Computed values

Compound; Space group; System; Theory; Remark; Result
tetragonal AgIn3Zr4; P4/mmm; -; DFT-PBEsol; -; "density of electronic states g(E) within roughly 0.2 eV on either side of the Fermi level 0.653 states/eV per atom; modulus of rigidity (Hill average) 51.24 GPa; Hill-averaged Young's modulus 132.7 GPa; elastic stiffness coefficient c11 161.7 GPa; elastic stiffness coefficient c12 68.11 GPa; elastic stiffness coefficient c13 89.83 GPa"
tetragonal BaPtSr3; I4mm; -; r²SCAN+rVV10; metallic, and in good metals electrons carry most of the heat; "bulk modulus divided by modulus of rigidity 1.44; longitudinal wave velocity 2.74 km s⁻¹; shear-wave speed c_s 1.65 km s⁻¹; average elastic wave velocity v_m 1.82 km s⁻¹; T_Debye 151 K; minimum lattice thermal conductivity κ_min 0.26 W m⁻¹ K⁻¹"
cubic MnMo2V; F-43m; -; DFT-HSE06; -; "modulus of rigidity (Hill average) 140.6 GPa; Hill-averaged Young's modulus 358.2 GPa; elastic stiffness coefficient c11 523.2 GPa; elastic stiffness coefficient c12 135.2 GPa; elastic stiffness coefficient c44 113.0 GPa; ν_VRH 0.274"
NiPtSi2; P21/m; at 600 K; DFT-r2SCAN; -; "third-order force as a percentage of the second-order force for classical thermal displacements 25; four-phonon scattering as a percentage of all scattering of heat-carrying phonons 9; coherence contribution to lattice thermal conductivity in percent 6"